1. Cs4BaNp3O12 (Im-3m): r²SCAN+U cesium 5p occupation number per atom 5.9, centre of gravity of the occupied Cs 5p states with respect to the top of the valence band -6.52 eV, barium 5p occupation number per atom 5.9, centre of gravity of the occupied Ba 5p states with respect to the top of the valence band -10.97 eV, neptunium 6d occupation number per atom 1.7, centre of gravity of the occupied Np 6d states with respect to the top of the valence band -3.06 eV
2. K8OI3Br3 (No. 166): r²SCAN+rVV10 potassium 3p occupation number per atom 6.0, centre of gravity of the occupied K 3p states with respect to the top of the valence band -13.73 eV, oxygen 2p occupation number per atom 5.4, centre of gravity of the occupied O 2p states with respect to the top of the valence band -0.03 eV, iodine 5p occupation number per atom 5.7, centre of gravity of the occupied I 5p states with respect to the top of the valence band -2.35 eV
3. hexagonal CsNiF3 (No. 194): r²SCAN+U cesium 5p occupation number per atom 6.0, centre of gravity of the occupied Cs 5p states with respect to the top of the valence band -5.53 eV, nickel 3d occupation number per atom 8.2, centre of gravity of the occupied Ni 3d states with respect to the top of the valence band -1.72 eV, fluorine 2p occupation number per atom 5.7, centre of gravity of the occupied F 2p states with respect to the top of the valence band -2.56 eV
4. Ta4CoSi (P4/mcc): r2SCAN tantalum 5d occupation number per atom 4.0, occupied Ta 5d band center relative to the Fermi level -2.27 eV, cobalt 3d occupation number per atom 7.8, occupied Co 3d band center relative to the Fermi level -2.29 eV, silicon 3p occupation number per atom 3.0, occupied Si 3p band center relative to the Fermi level -4.19 eV
5. Lu3PO3 (No. 12): r2SCAN lutetium 5d occupation number per atom 1.4, centre of gravity of the occupied Lu 5d states with respect to the top of the valence band -4.85 eV, lutetium 4f occupation number per atom 14, centre of gravity of the occupied Lu 4f states with respect to the top of the valence band -4.73 eV, phosphorus 3p occupation number per atom 4.1, centre of gravity of the occupied P 3p states with respect to the top of the valence band -2.23 eV
6. CsGaF4 (P4/mmm): r2SCAN cesium 5p occupation number per atom 5.9, centre of gravity of the occupied Cs 5p states with respect to the top of the valence band -4.22 eV, gallium 4s occupation number per atom 0.4, centre of gravity of the occupied Ga 4s states with respect to the top of the valence band -5.10 eV, gallium 4p occupation number per atom 0.6, centre of gravity of the occupied Ga 4p states with respect to the top of the valence band -3.09 eV
7. CoTiNbO6 (No. 102): r²SCAN+U oxygen 2p occupation number per atom 4.9, centre of gravity of the occupied O 2p states with respect to the top of the valence band -3.00 eV
8. Ti4InAsN2 (No. 187): r2SCAN titanium 3d occupation number per atom 2.7, occupied Ti 3d band center relative to the Fermi level -2.74 eV, indium 5s occupation number per atom 1.2, occupied In 5s band center relative to the Fermi level -5.95 eV, indium 5p occupation number per atom 2.3, occupied In 5p band center relative to the Fermi level -3.20 eV
9. beta-FeSe (P4/nmm): r²SCAN+rVV10 iron 3d occupation number per atom 6.5, centre of gravity of the occupied Fe 3d states with respect to the top of the valence band -3.13 eV, selenium 4p occupation number per atom 4.7, centre of gravity of the occupied Se 4p states with respect to the top of the valence band -3.84 eV
10. 2H-CuScO2: r2SCAN copper 3d occupation number per atom 9.6, centre of gravity of the occupied Cu 3d states with respect to the top of the valence band -1.24 eV, scandium 3d occupation number per atom 1.2, centre of gravity of the occupied Sc 3d states with respect to the top of the valence band -4.32 eV, oxygen 2p occupation number per atom 5.1, centre of gravity of the occupied O 2p states with respect to the top of the valence band -4.20 eV
11. KMnCl3 (No. 62): r²SCAN+U potassium 3p occupation number per atom 6.0, centre of gravity of the occupied K 3p states with respect to the top of the valence band -12.10 eV, manganese 3d occupation number per atom 5.2, centre of gravity of the occupied Mn 3d states with respect to the top of the valence band -2.78 eV, chlorine 3p occupation number per atom 5.7, centre of gravity of the occupied Cl 3p states with respect to the top of the valence band -2.19 eV
12. InTaTeO5(TeO3) (No. 29): r2SCAN indium 5s occupation number per atom 0.5, centre of gravity of the occupied In 5s states with respect to the top of the valence band -5.97 eV, indium 5p occupation number per atom 0.7, centre of gravity of the occupied In 5p states with respect to the top of the valence band -4.36 eV, tantalum 5d occupation number per atom 2.3, centre of gravity of the occupied Ta 5d states with respect to the top of the valence band -4.02 eV